Computed values

At the r²SCANh level, Ba31CaTi7SiN32 in P1 shows a unit cell volume (72 atoms) of 1498 Å³.